DFT results

* Ti$_{2}$NbRh$_{2}$Cu$_{2}$Al [Pmm2, No. 25]: DFT-PBEsol unit cell volume (8 atoms) 114.4 Å³
* Y$_{6}$C$_{3}$Se$_{2}$ [C2/m, No. 12]: DFT-r2SCAN cell volume V 471.9 Å³, number of formula units Z 2
* GeMoO$_{5}$ [P4/n, No. 85]: DFT-r2SCAN unit cell volume (Z = 2) 174.4 Å³
* A15 Nb$_{3}$Rh: WC unit-cell volume 133.9 Å³, number of formula units Z 2
* WS2 [P63/mmc]: GFN1-xTB (tight binding) volume of the unit cell (Z = 2) 102.5 Å³
* CdSnO2 [P4mm]: DFT (LDA) volume of the unit cell 64.41 Å³, number of formula units Z 1, volume per atom 16.10 Å³
* Zr$_{2}$NbV$_{2}$Re [C2/m, No. 12]: DFT-PBEsol conventional cell volume (12 atoms) 205.4 Å³
* LuZr$_{4}$ [I4/m, No. 87]: DFT-HSE06 unit cell volume 244.4 Å³, number of formula units Z 2
* Ruddlesden-Popper K$_{3}$Zn$_{2}$F$_{7}$: DFT-r2SCAN unit-cell volume 345.9 Å³, number of formula units Z 2
* TiBr$_{2}$Cl [Amm2, No. 38]: r²SCAN+D3(BJ) conventional cell volume (16 atoms) 427.0 Å³
* NaThPb$_{4}$ [P4/mmm, No. 123]: r²SCAN+rVV10 volume of the unit cell 340.0 Å³, number of atoms in the cell 12
* Zr3RuZn2 [P4/mmm]: DFT-r2SCAN cell volume 107.9 Å³, number of formula units Z 1